Zn4Pd4Mg5 (#87) by r2SCAN meta-GGA => colour parameter L* 87, redness (a*) 5, colour coordinate b* 2, chroma C* 6
Ga9InZn2 (#141) by r2SCAN meta-GGA => colour parameter L* 94, redness (a*) 0.00, colour coordinate b* 0.00, chroma C* 0.00
Ca3IrN3 (Cmcm) by r2SCAN meta-GGA => colour parameter L* 49, redness (a*) 8, colour coordinate b* -9, chroma C* 13
Ca2NiIr3Ga4 (P-4m2) by r2SCAN meta-GGA => colour parameter L* 83, redness (a*) 0.00, colour coordinate b* 5, chroma C* 5
GaZnAg2Mg (#156) by r2SCAN meta-GGA => colour parameter L* 82, redness (a*) -1, colour coordinate b* -7, chroma C* 7
FeMn2 (#139) by r2SCAN meta-GGA => colour parameter L* 79, redness (a*) 5, colour coordinate b* 1, chroma C* 5
HfZrPd2 (Pmc21) by r2SCAN meta-GGA => colour parameter L* 77, redness (a*) 0.00, colour coordinate b* 8, chroma C* 8
CaNi5Si3 (Cmcm) by r2SCAN meta-GGA => colour parameter L* 80, redness (a*) 1, colour coordinate b* 6, chroma C* 6